DFT results

rev-vdW-DF2 gives hexagonal CaLiAl in P-62m, #189 (at the lattice parameters of CaMgAl) (remark: doubtful) an electronic density of states near the Fermi level (within about 0.2 eV) of 0.984 states/eV per atom. DFT (PBEsol) gives tetragonal RuIr<sub>3</sub> in I4/mmm, #139 an electronic density of states near the Fermi level (within about 0.2 eV) of 0.917 states/eV per atom, an average electron speed at the Fermi level of 6.633 10⁵ m/s, a Drude plasma energy ħω_p averaged over directions of 10.05 eV, an in-plane Drude plasma frequency of 10.10 eV, an ω<sub>p</sub> ∥ c of 9.929 eV and a ρ<sub>0λ</sub> averaged over transport directions of 3.930 10⁻¹⁶ Ω m². DFT-LDA predicts that the monoclinic Sc<sub>5</sub>SbSe<sub>5</sub> (100) surface in C2/m, #12 (thickness t = 11.5 Å) has an electronic density of states near the Fermi level (within about 0.2 eV) of 0.569 states/eV per atom. DFT (PBEsol) gives cubic BaTaO<sub>3</sub> in Pm-3m, #221 (at the lattice parameters of BaScO<sub>3</sub>) an electronic density of states near the Fermi level (within about 0.2 eV) of 0.248 states/eV per atom, a Drude plasma energy ħω_p averaged over directions of 4.733 eV and a ρ<sub>0λ</sub> averaged over transport directions of 15.46 10⁻¹⁶ Ω m².